Calculated properties

* YCo2BGe in I4mm: MACE-MPA-0 (machine-learned potential) (remark: without LO-TO splitting) highest zone-center phonon 447 cm⁻¹